We ran PET-MAD-S 1.6 (machine-learned potential) on ordered Sn0.5Ge0.5Te (C2/m, monoclinic) and found that its conventional cell volume is 715.2 Å³ and its number of atoms in the cell is 24.
We ran DFT-r2SCAN on KInSi (P-6m2, hexagonal) and found that its conventional cell volume is 94.55 Å³, its number of formula units Z is 1 and its volume per atom is 31.52 Å³.
We ran DFT-HSE06 on Fr4K2ICl5 (P-3m1, trigonal) and found that its conventional cell volume is 522.8 Å³ and its number of formula units Z is 1.
We ran DFT-r2SCAN on SrPd2Ga (R-3m, rhombohedral) and found that its conventional cell volume (hexagonal axes) is 263.7 Å³ and its number of formula units Z is 3.
We ran r2SCAN+rVV10 on RhSCl (P3m1) and found that its conventional cell volume is 57.42 Å³ and its number of atoms in the cell is 3.
We ran r2SCAN+U on NaNi2O4 (P21/m, monoclinic) and found that its conventional cell volume is 153.3 Å³ and its number of formula units Z is 2.
We ran DFT-PBEsol on Zr2Ta3Si4 (P21/c, monoclinic) and found that its conventional cell volume is 292.5 Å³, its number of formula units Z is 2 and its volume per atom is 16.25 Å³.
When RuAs (Pnma) is calculated with DFT-PBEsol, the conventional cell volume (8 atoms) is 119.1 Å³.